Computed values

When MnLa<sub>3</sub>Mg in Pm-3m is calculated with DFT (PBEsol), the cell volume (5 atoms) is 143.7 Å³.